{"compound": "Ta2RuPtSn2", "space_group": "I-42d", "system": "Ta vacancy", "method": "r2SCAN with HSE06 band edges", "(+/0) level relative to the valence band maximum [eV]": 0.22, "(+/0) level's depth below the conduction band minimum [eV]": 1.22, "(0/-) level relative to the valence band maximum [eV]": 0.32, "(0/-) level's depth below the conduction band minimum [eV]": 1.12, "(-/2-) level relative to the valence band maximum [eV]": 0.74, "(-/2-) level's depth below the conduction band minimum [eV]": 0.70}
{"compound": "hexagonal Ga2S3", "system": "V_Ga defect, position 6a, x/a = 0.01, y/b = 0.33, z/c = 0", "method": "DFT-HSE06", "(3+/2+) level relative to the valence band maximum [eV]": 0.01, "(3+/2+) level's depth below the conduction band minimum [eV]": 2.92, "(2+/+) level relative to the valence band maximum [eV]": 0.51, "(2+/+) level's depth below the conduction band minimum [eV]": 2.41, "(+/-) level relative to the valence band maximum [eV]": 0.82, "(+/-) level's depth below the conduction band minimum [eV]": 2.10}
{"compound": "non-crystalline Hf33.33O66.67", "system": "Zn_Hf defect, site average", "method": "DFT-HSE06", "remark": "this method failed its lab check; a learned potential made the glass", "(0/-) level relative to the valence band maximum [eV]": 2.04, "(0/-) level's depth below the conduction band minimum [eV]": 3.57, "(-/2-) level relative to the valence band maximum [eV]": 1.14, "(-/2-) level's depth below the conduction band minimum [eV]": 4.48}
{"compound": "4H-SiC", "space_group": "P63mc", "system": "Li_Si defect, position 2a, x/a = 0, y/b = 0, z/c = 0", "method": "DD-RSH-CAM", "(+/0) level relative to the valence band maximum [eV]": 0.46, "(+/0) level's depth below the conduction band minimum [eV]": 2.90, "(0/-) level relative to the valence band maximum [eV]": 1.35, "(0/-) level's depth below the conduction band minimum [eV]": 2.01, "(-/2-) level relative to the valence band maximum [eV]": 1.76, "(-/2-) level's depth below the conduction band minimum [eV]": 1.60}
{"compound": "Bi3SbTe6", "space_group": "R-3m", "system": "Br_Te defect, position 3a, x/a = 0, y/b = 0, z/c = 0", "method": "DD-RSH-CAM", "remark": "further charges may be stable", "(+/0) level relative to the valence band maximum [eV]": 0.55, "(+/0) level's depth below the conduction band minimum [eV]": 0.00}
{"compound": "majindeite (Mo3Mg2O8)", "system": "N_O defect, on the 2b lattice site, (x, y, z) = (1/3, 2/3, 0.82)", "method": "DFT-HSE06", "(+/0) level relative to the valence band maximum [eV]": 0.72, "(+/0) level's depth below the conduction band minimum [eV]": 1.18, "(0/-) level relative to the valence band maximum [eV]": 1.01, "(0/-) level's depth below the conduction band minimum [eV]": 0.89}